crystal, space group, functional, unit cell volume (8 atoms) [Å³], volume per atom [Å³]
InGaS2, P63mc, DFT (LDA), 181.2, 22.65